| Compound | Functional | Result |
|---|---|---|
| TiC(100) contact to 1L-MoTe₂ | r2SCAN+rVV10 | work of adhesion W_adh for rigid separation 0.595 J m⁻²; interface distance d 3.052 Å; WF of the contact 4.645 eV; vacuum level with the sheet relative to that without it -0.369 eV |
| monolayer BiOI on TaC(100) | r2SCAN+rVV10 | work of adhesion W_adh for rigid separation 0.470 J m⁻²; interface distance d 3.344 Å; WF of the contact 3.641 eV; vacuum level with the sheet relative to that without it 0.531 eV |
| PdBi₂ contact to 1L-PtS₂ | r2SCAN+rVV10 | work of adhesion W_adh for rigid separation 0.418 J m⁻²; interface distance d 3.168 Å; WF of the contact 3.816 eV; vacuum level with the sheet relative to that without it 1.091 eV |
| PdBi₂ contact to 1L-PbI₂ | r2SCAN+rVV10 | work of adhesion W_adh for rigid separation 0.229 J m⁻²; interface distance d 3.707 Å; WF of the contact 3.815 eV; vacuum level with the sheet relative to that without it 0.016 eV |
| Ir(110) contact to 1L-PtS₂ | r2SCAN+rVV10 | work of adhesion W_adh for rigid separation 2.327 J m⁻²; interface distance d 2.035 Å; WF of the contact 4.839 eV |
| IrTe₂ contact to 1L-PdSe₂ | r2SCAN+rVV10 | work of adhesion W_adh for rigid separation 0.342 J m⁻²; interface distance d 3.077 Å; WF of the contact 5.141 eV |
| VN(100) contact to 1L-WSe₂ | r2SCAN+rVV10 | work of adhesion W_adh for rigid separation 0.573 J m⁻²; interface distance d 3.001 Å; WF of the contact 3.790 eV; vacuum level with the sheet relative to that without it 0.151 eV |
| Ta₂Se contact to 1L-SnSe | r2SCAN+rVV10 | work of adhesion W_adh for rigid separation 0.369 J m⁻²; interface distance d 3.242 Å; WF of the contact 3.772 eV; vacuum level with the sheet relative to that without it 0.121 eV |
| monolayer TiS3 on As(0001) | r2SCAN+rVV10 | work of adhesion W_adh for rigid separation 0.303 J m⁻²; interface distance d 3.299 Å; WF of the contact 4.540 eV; vacuum level with the sheet relative to that without it 0.500 eV |
| monolayer PtSe2 on NiSi2(111) | r2SCAN+rVV10 | work of adhesion W_adh for rigid separation 0.845 J m⁻²; interface distance d 2.47 Å; WF of the contact 4.52 eV; vacuum level with the sheet relative to that without it 0.116 eV |
| Ti₂CCl₂ contact to 1L-MoSe₂ | r2SCAN+rVV10 | work of adhesion W_adh for rigid separation 0.282 J m⁻²; interface distance d 3.373 Å; WF of the contact 4.619 eV; vacuum level with the sheet relative to that without it 0.117 eV |
| monolayer GaS on NbSe2 | r2SCAN+rVV10 | work of adhesion W_adh for rigid separation 0.259 J m⁻²; interface distance d 3.34 Å; WF of the contact 5.79 eV; vacuum level with the sheet relative to that without it -0.233 eV |
| monolayer α-In2Se3 (tetrahedral In down) on Ag(110) | r2SCAN+rVV10 | work of adhesion W_adh for rigid separation 0.577 J m⁻²; interface distance d 2.52 Å; WF of the contact 4.18 eV; vacuum level with the sheet relative to that without it 1.26 eV |